DFT results

With r2SCAN, we obtain for Sr2PtGa3 (P-6m2, no. 187) a mean Bader basin volume (Sr) of 20.2 Å³, a mean Bader basin volume (Pt) of 33.2 Å³ and a mean Bader basin volume (Ga) of 25.6 Å³.
Calculations on a F monovacancy in Sc(TeO3)F (Pnna, no. 52) (defect formation energy minimized over growth conditions) with r²SCAN with HSE06 band edges (remark: further charges may be stable) yield a formation energy with Fermi level at valence band top (charge +1) of -0.26 eV, a formation energy with Fermi level at valence band top (charge 0) of 3.27 eV and a formation energy with Fermi level at valence band top (charge -1) of 6.23 eV.
Calculations on LaCu5P3 (Cmcm) with r2SCAN yield a mean Bader basin volume (La) of 21.2 Å³, a mean Bader basin volume (Cu) of 11.7 Å³ and a mean Bader basin volume (P) of 18.3 Å³.
With r2SCAN, we obtain for RhIr2 (Immm, no. 71) an elastic constant (C44) of 252 GPa, an elastic constant (C55) of 168 GPa and an elastic constant (C66) of 254 GPa.
With r2SCAN, we obtain for LaCoSb2 (P4/nmm, no. 129) a states at the Fermi level per eV per atom of its element (La 5d) of 0.30, a states at the Fermi level per eV per atom of its element (La 4f) of 0.096, a states at the Fermi level per eV per atom of its element (Co 3d) of 0.58, a states at the Fermi level per eV per atom of its element (Sb 5s) of 0.025 and a states at the Fermi level per eV per atom of its element (Sb 5p) of 0.27.
Calculations on Ba9Nb2O(CN2)N8 (P-1, no. 2) with r2SCAN yield an elastic constant (C44) of 27.0 GPa, an elastic constant (C55) of 27.3 GPa, an elastic constant (C66) of 20.8 GPa, an elastic constant (C14) of 1.1 GPa, an elastic constant (C15) of -0.4 GPa and an elastic constant (C16) of -3.2 GPa.
With PBEsol, we obtain for magnetite (iron(II,III) oxide) (Fd-3m, no. 227) a phonon-limited resistivity at 300 K along the best direction of 293.98 μΩ cm, a mean spin polarisation of a current that phonons alone scatter of -100 %, a size of the mean spin polarisation of a current that phonons alone scatter of 100 % and a largest spin polarisation along any direction of a current that phonons alone scatter of 100 %.
Calculations on Sc6PdIn2 (P-62m, no. 189) with r2SCAN yield a formation energy of -0.5 eV/atom.
With PBEsol, we obtain for PbZn3SSe3 (P3m1, no. 156) (fixed CdZn3SSe3 cell) a lowest optical phonon at the zone centre (negative if imaginary) of -29.91 cm⁻¹.
Calculations on rutile magnesium fluoride with HSE06+BSE yield a binding energy of the lowest direct exciton of 1.755 eV, an energy of the lowest bright exciton of 8.026 eV and a refractive index at 589 nm with excitons of 1.439. In experiments on it, the refractive index is 1.39 (at 500 nm, wavelength approximate).
Calculations on Ta2NbW8 (C2/m, no. 12) with r2SCAN yield a density of states within about 0.4 eV of the Fermi level of 0.408 states/eV per atom.
With AM05, we obtain for TiPdRhGa (I-4m2, no. 119) a volume of 14 Å³/atom.
Calculations on Cr3W6Mo2 (C2/m, no. 12) with r2SCAN yield a mean distance from the Cr site to its 8 nearest neighbours of 2.669 Å.
With r2SCAN, we obtain for Zr replacing La (site 1 of 2) in Ca3La3Sn4 (Amm2, no. 38) (substitution level 1/9) a lattice constant a of 4.697 Å, a lattice constant b of 11.70 Å, a lattice constant c of 11.55 Å, a mean distance from the doped site to its 6 nearest neighbours of 3.237 Å and a change in volume per atom of -2.389 %.
With Hartree-Fock, we obtain for strontium metatantalate (C2/m, no. 12) (under +1.2% shear between [100] and [010]) an energy relative to the unstrained cell of 0.383 meV/atom and a shear stress of 0.677 GPa.
Calculations on FrNaPbF6 (P312, no. 149) with r2SCAN yield a field gradient Vzz (Pb) of 2.38 ×10²¹ V/m², a field gradient's asymmetry (Pb) of 0.00, a field gradient Vzz (F) of 13.0 ×10²¹ V/m² and a field gradient's asymmetry (F) of 0.04.